Compound & Symmetry & System & Theory & Remark & Result \\
\hline
Nb$_{28.57}$O$_{71.43}$ glass (at.%) & - & B$_\text{i}$, site-to-site average & HSE06 hybrid DFT & this method missed its lab check; a learned potential made the glass; only 3 of 6 sites gave a value & vertical CTL (+2 → +3) vs. VBM 2.37 eV; vertical trap depth below the conduction band edge for q = +2 → +3 1.92 eV \\
Mo$_6$AlGe & Pm-3, no. 200 & - & MACE-MPA-0 (machine-learned potential) & - & lowest zone-centre optic mode frequency (negative when imaginary) 121.6 cm-1 \\
Sr$_2$CaMgSe$_4$ & P2/m, no. 10 & p-type carriers & r²SCAN + SOC & - & S at carrier concentration 1e+18 cm⁻³ and T = 600 K 585 μV K⁻¹; S at carrier concentration 1e+19 cm⁻³ and T = 600 K 388 μV K⁻¹; S at carrier concentration 1e+20 cm⁻³ and T = 600 K 205 μV K⁻¹; S at carrier concentration 1e+21 cm⁻³ and T = 600 K 74 μV K⁻¹ \\
pyrite-type PdSe$_2$ & - & - & r2SCAN meta-GGA & - & square root of the per-axis mean-square displacement (MSD) of Pd at 298 K 0.095 Å; square root of the per-axis mean-square displacement (MSD) of Se at 298 K 0.095 Å \\
KLi2VCl6 & R-3 & - & r²SCAN+U+rVV10 & - & electric field gradient V$_{zz}$ at Cl 7.97 ×10²¹ V/m²; EFG asymmetry parameter η at the Cl site 0.18; Cl quadrupolar coupling constant C$_Q$ (absolute value) 15.7 MHz; highest nuclear quadrupole resonance frequency of chlorine 7.91 MHz \\
La2HfRh4As3 & P-4m2 & - & r2SCAN meta-GGA & - & average net Bader charge per La atom 1.54 e; average net Bader charge per Hf atom 1.52 e; average net Bader charge per Rh atom -0.73 e; average net Bader charge per As atom -0.56 e \\
K$_2$MoOCl$_5$(100) surface & Pnma, no. 62 & terminated by half a layer of Cl over Cl & r²SCAN+rVV10 & - & offset of occupied surface levels above the VB edge 0.26 eV; direction-averaged surface stress (tensile positive) 0.0 N/m \\
Mn$_2$PtO$_6$ & P321, no. 150 & - & r²SCAN+U & - & G-modulus 123 GPa; elastic modulus (E) 312 GPa; ν 0.27; ρ 7.66 g cm⁻³; modulus of hydrostatic compression 222 GPa; A$_U$ 0.47 \\
Zn$_4$S$_2$SeTe & R3m, no. 160 & - & r2SCAN meta-GGA & - & harmonic mean of the directional hole effective masses 0.309 m_0 \\
NiPtSn8 & C222 & - & LAK & doubtful: it includes the strain energy of another functional's geometry & ΔH$_f$ 0.05 eV atom⁻¹ \\
La$_2$Y$_2$PSbBi$_2$ & P2/m, no. 10 & - & HSE06 hybrid DFT & - & average DOS within approximately ±0.4 eV of the Fermi level 0.113 states/eV per atom \\
Mn$_2$Rh$_3$In & Cmmm, no. 65 & - & r2SCAN meta-GGA & - & stiffness matrix element C$_{11}$ 290 GPa; stiffness matrix element C$_{12}$ 85.7 GPa; stiffness matrix element C$_{13}$ 141 GPa; stiffness matrix element C$_{22}$ 290 GPa; stiffness matrix element C$_{23}$ 136 GPa; stiffness matrix element C$_{33}$ 249 GPa \\
CuCo$_{11}$O$_{16}$ & P2/m, no. 10 & - & r²SCAN+U & - & calculated energy gap 1.02 eV \\
Cs3Tl3CdCl8 & R-3m & - & r²SCAN+rVV10 & - & electric field gradient V$_{zz}$ at Cd -0.52 ×10²¹ V/m²; EFG asymmetry parameter η at the Cd site 0.00 \\
Zr$_3$Pd$_4$Bi$_4$ & I-42m, no. 121 & - & r2SCAN meta-GGA & - & stiffness matrix element C$_{11}$ 142 GPa; stiffness matrix element C$_{12}$ 80.4 GPa; stiffness matrix element C$_{13}$ 78.1 GPa; stiffness matrix element C$_{33}$ 141 GPa; stiffness matrix element C$_{44}$ 42.6 GPa; stiffness matrix element C$_{66}$ 49.0 GPa \\
LaNb$_7$O$_{19}$ & P321, no. 150 & - & r2SCAN meta-GGA & - & d$_{NN}$(Nb–O) 1.85 Å; d$_{NN}$(La–O) 2.45 Å \\
TlCdInI5Br & P1 & - & DFT (PBEsol) & - & longitudinal wave velocity of the polycrystalline aggregate 2.087 km s⁻¹; polycrystalline transverse sound velocity 1.036 km s⁻¹; θ$_D$^el 101.9 K \\
La$_2$CoGe$_2$ & C2/m, no. 12 & - & r2SCAN meta-GGA & - & bulk elastic modulus 67 GPa \\
Ba$_2$CaSnSe$_4$ & P2/m, no. 10 & - & r²SCAN+rVV10 shifted to the HSE06 gap & - & calculated excess of the optical onset over the energy gap 0.39 eV; threshold energy for direct absorption of 10 per micrometer 2.97 eV; direct-transition absorption coefficient α(589 nm) 0.00 per μm; ideal PCE at 0.5 μm absorber thickness (direct transitions only) 10.3 % \\
LiLuRuH$_6$ & F-43m, no. 216 & - & DFT (PBEsol) & - & harmonic mean of the directional hole effective masses 5.095 m_0; modulus of rigidity (Hill average) 56.05 GPa; polycrystalline Young's modulus (Hill) 136.3 GPa; single-crystal elastic constant C11 152.2 GPa; single-crystal elastic constant C12 43.81 GPa \\
W$_2$V$_2$STe$_7$ & P3m1, no. 156 & - & r²SCAN+rVV10 & - & unit-cell edge length a 3.517 Å; cell length c 27.80 Å; ρ 7.778 g cm⁻³; mean nearest-neighbor separation 2.664 Å; minimum distance from Te to its nearest neighbors 2.686 Å; longest Te–neighbour distance in the first coordination sphere 2.740 Å \\
NiCr$_3$(OH)$_6$Cl$_2$ & R-3m, no. 166 & - & r²SCAN+U & - & hydrogen 1s occupation number per atom 0.3; H 1s-band center vs. VBM (occupied states) -8.08 eV; chlorine 3p occupation number per atom 5.6; Cl 3p-band center vs. VBM (occupied states) -3.73 eV \\
IrTeSe & P3m1, no. 156 & - & r²SCAN+rVV10 & - & d$_{NN}$(Ir–Se) 2.53 Å; d$_{NN}$(Ir–Te) 2.62 Å \\
rhombohedral LaAlO$_3$ & R-3c, no. 167 & H$_\text{i}$–H$_\text{i}$ center & r2SCAN meta-GGA & - & pair binding energy for H$_\text{i}^{•}$ + H$_\text{i}^{•}$ ⇌ (H$_\text{i}$-H$_\text{i}$)$^{••}$ (positive if bound) 0.06 eV; pair binding energy for H$_\text{i}$′ + H$_\text{i}^{•}$ ⇌ (H$_\text{i}$-H$_\text{i}$)$^{×}$ (positive if bound) 1.91 eV \\
Hg$_2$(H$_4$TeO$_6$)(H$_6$TeO$_6$)·2H$_2$O & P-1, no. 2 & mobile electrons & r²SCAN + SOC & - & peak τ-scaled power factor σS²/τ at 300 K 12 ×10¹⁰ W/(m K² s); peak τ-scaled power factor σS²/τ at 600 K 22 ×10¹⁰ W/(m K² s); peak τ-scaled power factor σS²/τ at 900 K 29 ×10¹⁰ W/(m K² s) \\
BaAu$_2$SnS$_4$ & C222$_1$, no. 20 & - & HSE06 + SOC & - & electrical conductivity per relaxation time σ/τ of the undoped material at 900 K 0.00059 ×10¹⁸ per Ω m s \\
CsCaAsS4 & P21/m & - & HSE06 hybrid DFT & - & calculated minimum direct band gap 3.19 eV; calculated E$_g$^SOC 3.10 eV \\
CsRb$_2$VTe$_4$ & Pnma, no. 62 & - & r²SCAN+rVV10 & - & magnetization M 0.00 μ_B/atom \\
MoW3Ir2Ni2 & Fmm2 & - & optPBE-vdW & - & V/N 14.5 Å^3/atom \\
crystalline NbTa/a-HfSiO$_4$ gate stack, with 4.5 interfacial O atoms per nm² & - & - & r2SCAN meta-GGA & a learned potential made the glass; this method failed its lab check & Φ$_m$,eff 4.249 eV \\
ZrKCl₁₄ & P1 & - & r²SCAN+rVV10 & - & electric field gradient V$_{zz}$ at K 0.56 ×10²¹ V/m²; EFG asymmetry parameter η at the K site 0.14; K quadrupolar coupling constant C$_Q$ (absolute value) 0.819 MHz; highest nuclear quadrupole resonance frequency of potassium 0.411 MHz; electric field gradient V$_{zz}$ at Zr 3.44 ×10²¹ V/m²; EFG asymmetry parameter η at the Zr site 0.56 \\
Sr$_3$Pd$_6$Sb$_5$ & Pmmn, no. 59 & - & r2SCAN meta-GGA & - & palladium 4d occupation number per atom 9.4; occupied Pd 4d band centre relative to E$_F$ -3.11 eV; antimony 5s occupation number per atom 1.7; occupied Sb 5s band centre relative to E$_F$ -9.69 eV; antimony 5p occupation number per atom 3.8; occupied Sb 5p band centre relative to E$_F$ -3.10 eV \\